r2SCAN run on orthorhombic MnFeGa (Pnma) finished: mean Bader basin volume V_Bader of Mn = 12.0 Å3, mean Bader basin volume V_Bader of Fe = 12.9 Å3, mean Bader basin volume V_Bader of Ga = 14.4 Å3
r2SCAN run on monoclinic Na2Pd(NO3)4 (P21/c) finished: Pd 4d orbital occupancy per atom = 8.6, mean energy of the filled palladium 4d states measured from the valence band edge = -1.65 eV, N 2p orbital occupancy per atom = 1.8, mean energy of the filled nitrogen 2p states measured from the valence band edge = -8.81 eV, O 2p orbital occupancy per atom = 4.5, mean energy of the filled oxygen 2p states measured from the valence band edge = -4.33 eV
r2SCAN run on rhombohedral Y2CTe (R-3m) finished: V/N = 22.4 Å³ per atom
r2SCAN run on Ba8Au2Ga (Cm) finished: Ga 4p orbital occupancy per atom = 3.4, occupied Ga 4p band centre relative to E_F = -0.82 eV
PBEsol run on trigonal Hf3Zr3FeSe2 (P31m), 2/2 superlattice finished: ΔE_f = -0.71 eV/atom
r2SCAN run on tetragonal YScAgAu (P4mm) finished: interband contribution to ε_2 at 0.5 eV = 86, interband contribution to ε_2 at 0.75 eV = 48, interband contribution to ε_2 at 1 eV = 19, interband contribution to ε_2 at 1.25 eV = 9.7, interband contribution to ε_2 at 1.5 eV = 8.1, interband contribution to ε_2 at 2 eV = 7.0
r2SCAN run on RaSr2(PO4)2 (R-3m) finished: conduction-band effective mass = 0.48 m0
r²SCAN+rVV10 with HSE06 band edges run on cubic K2Te (dipotassium telluride) (Fm-3m), V_{Te} (remark: further charges may be stable) finished: charge-state transition level (+/2+) referenced to the VBM = 0.89 eV, charge-state transition level (+/2+) under the CBM = 2.11 eV, charge-state transition level (0/+) referenced to the VBM = 2.15 eV, charge-state transition level (0/+) under the CBM = 0.84 eV